DFT results

With r²SCAN+rVV10, we obtain for TlAg2RhBr6 in R-3 a formation energy of -0.5 eV/atom. With r²SCAN+rVV10, we obtain for Cs3TlNp2Se6 in C2/m a formation energy of -1.5 eV/atom. Calculations on LiTmSn in P6_3mc with r²SCAN yield a formation energy of -0.7 eV/atom. With WC, we obtain for K2CaHfSe4 in P2/m (remark: doubtful: it includes the strain energy of another functional's geometry) a formation energy of -1.5 eV/atom. Calculations on SrAg2SnSi in I4mm with r²SCAN yield a formation energy of -0.3 eV/atom. With vdW-DF, we obtain for Co2LiSi in Fm-3m a formation energy of -0.3 eV/atom. Calculations on Mg4Sn3 in Immm with r²SCAN+D3(BJ) (remark: doubtful: it includes the strain energy of another functional's geometry) yield a formation energy of -0.1 eV/atom. Calculations on Rb2KCo2F7 in Imm2 with r²SCAN+U yield a formation energy of -2.7 eV/atom. Calculations on Na2Be4(B2O5)(BO3)2 in P1 with LAK yield a formation energy of -2.7 eV/atom. With r²SCAN-L, we obtain for NaTlBa2Br6 in R3 a formation energy of -2.1 eV/atom. With r²SCAN+rVV10, we obtain for Ge3Te4 in R-3m a formation energy of 0.0 eV/atom. With PBEsol, we obtain for Cd3HgSeTe3 in Pmm2 a formation energy of -0.4 eV/atom. With PBEsol, we obtain for LiBa2CuSb2 in P-6m2 a formation energy of -0.8 eV/atom. With r²SCAN, we obtain for LaYIn2 in P4/mmm a formation energy of -0.6 eV/atom. Calculations on Hf2WN3 in Immm with LDA (remark: doubtful: it includes the strain energy of another functional's geometry) yield a formation energy of -1.6 eV/atom. With PBEsol, we obtain for AgCuGa2O4 in P-6m2 a formation energy of -1.3 eV/atom.